Simulation summary

MgHfRh2Ga2 intermetallic [P-3m1] was studied in r²SCAN, where its 5d-projected local density of states at the Fermi level per eV per hafnium atom equals 0.73, its 4d-projected local density of states at the Fermi level per eV per rhodium atom equals 0.57, its 4s-projected local density of states at the Fermi level per eV per gallium atom equals 0.056 and its 4p-projected local density of states at the Fermi level per eV per gallium atom equals 0.46.
Ta5Cu4Ge4 [I4/m] was studied in r²SCAN, where its 5d-projected local density of states at the Fermi level per eV per tantalum atom equals 0.48, its 3d-projected local density of states at the Fermi level per eV per copper atom equals 0.076, its 4s-projected local density of states at the Fermi level per eV per germanium atom equals 0.010 and its 4p-projected local density of states at the Fermi level per eV per germanium atom equals 0.091.
Within r²SCAN, Ba2Au4Zn3In [P-4m2] is found to have a 5d-projected local density of states at the Fermi level per eV per barium atom of 0.61, a 5d-projected local density of states at the Fermi level per eV per gold atom of 0.055, a 3d-projected local density of states at the Fermi level per eV per zinc atom of 0.005, a 5s-projected local density of states at the Fermi level per eV per indium atom of 0.037 and a 5p-projected local density of states at the Fermi level per eV per indium atom of 0.98.
Within r²SCAN, orthorhombic PdAu$_5$Zn$_6$ [Cmmm] is found to have a 4d-projected local density of states at the Fermi level per eV per palladium atom of 0.17, a 5d-projected local density of states at the Fermi level per eV per gold atom of 0.058 and a 3d-projected local density of states at the Fermi level per eV per zinc atom of 0.005.
Within r²SCAN, tetragonal BaPd$_2$Sb$_2$ [P4/nmm] is found to have a 5d-projected local density of states at the Fermi level per eV per barium atom of 0.46, a 4d-projected local density of states at the Fermi level per eV per palladium atom of 0.34, a 5s-projected local density of states at the Fermi level per eV per antimony atom of 0.050 and a 5p-projected local density of states at the Fermi level per eV per antimony atom of 0.57.
Within r²SCAN, monoclinic Zr$_2$TiNi$_3$PdAs$_4$ [Pm] is found to have a 4d-projected local density of states at the Fermi level per eV per zirconium atom of 0.33, a 3d-projected local density of states at the Fermi level per eV per titanium atom of 0.55, a 3d-projected local density of states at the Fermi level per eV per nickel atom of 0.20, a 4d-projected local density of states at the Fermi level per eV per palladium atom of 0.099, a 4s-projected local density of states at the Fermi level per eV per arsenic atom of 0.006 and a 4p-projected local density of states at the Fermi level per eV per arsenic atom of 0.072.
orthorhombic TaNbGe [Fmmm] was studied in r²SCAN, where its 5d-projected local density of states at the Fermi level per eV per tantalum atom equals 0.73, its 4d-projected local density of states at the Fermi level per eV per niobium atom equals 0.90, its 4s-projected local density of states at the Fermi level per eV per germanium atom equals 0.009 and its 4p-projected local density of states at the Fermi level per eV per germanium atom equals 0.066.
monoclinic Zr$_2$Ni$_2$Zn$_3$ [C2/m] was studied in r²SCAN, where its 4d-projected local density of states at the Fermi level per eV per zirconium atom equals 1.06, its 3d-projected local density of states at the Fermi level per eV per nickel atom equals 0.40 and its 3d-projected local density of states at the Fermi level per eV per zinc atom equals 0.014.